Simulation summary

1. CdZn3O4 [P-43m]: strained cells' levels (r²SCAN, without spin-orbit coupling) electrons' deformation potential 2.9 eV
2. InZn2AgTe4 [I-42m]: strained cells' levels (r²SCAN, without spin-orbit coupling) electrons' deformation potential 6.2 eV